Formula & Space group & Case & Functional & Density of states N(E) averaged over approximately EF ± 0.4 eV [states/eV per atom] \\
\hline
Ga₂Hf₂Pt & #12 & Y on the Hf site (10-fold site), 1 in every 12 substituted & PBEsol & 0.598 \\